According to dielectric-dependent PBE0, a boron oxide/gallium antimonide gate stack (remark: a learned potential made the glass; this method failed its lab check) has a calculated E$_{g}$,ins of 10.384 eV.